First-principles data

1. ZnZr in Pm-3m, no. 221: derived from the RPA on formation and cohesion (on r²SCAN's orbitals) compound E_f per Zn atom (RPA) -0.61 eV